First-principles data

AMSET (on r2SCAN's bands) run on lead uranium oxide (PbUO4) (Pbcm) finished: mobility of electrons in the photodiode = 0.3 cm²/(V s), mobility of holes in the photodiode = 9.4 cm²/(V s)